r²SCAN+D3(BJ)-ATM run on Li3Ga in Fm-3m, no. 225, on the lattice of Li3Au finished: density of states within about 0.2 eV of the Fermi level = 0.354 states/eV per atom, mean Fermi velocity = 8.906 10⁵ m/s, Drude plasma energy (mean over directions) = 7.191 eV, resistivity times mean free path, ρλ (mean over directions) = 8.826 10⁻¹⁶ Ω m²